* ordered Ta0.5Nb0.5P (space group Pc, no. 7): HSE06 hybrid DFT (remark: doubtful: it includes the strain energy of another functional's geometry) ΔE_mix vs. I41md NbP and I41md TaP -1.727 meV/atom